DFT results

Formula  Space group  Method  Unit cell volume [Å³]  Number of atoms in the cell
Sr₃C₁₄O₃  P2₁  r²SCAN+rVV10  916.0  80